Calculated properties

crystal  space group  functional  conventional cell volume (Z = 1) [Å³]
tetragonal Rb2Br3ClF2  P4mm, No. 99  r2SCAN meta-GGA  234.4